Computed values

1. rhombohedral Ni2CrSnO6 (space group R3, No. 146): hybrid DFT (HSE06) calculated energy gap for one spin direction 5.28 eV
2. CsY(CO3)2 (space group C2/c): DFT (r2SCAN) effective mass mn* for electrons 10° away from the a axis 0.92 m_e, me*[010] 1.2 m_e, electron effective mass at 10° from c* 1.9 m_e
3. BiCrO4 (space group Fddd): r²SCAN+U magnetization 0.14 T, spin polarization ratio at the Fermi level 100 %
4. monoclinic HfO2 (space group P21/c), interstitial Li: r²SCAN with HSE06 band edges (remark: further charges may be stable) number of unpaired electrons in the +1 charge state 0.00, number of unpaired electrons in the 0 charge state 1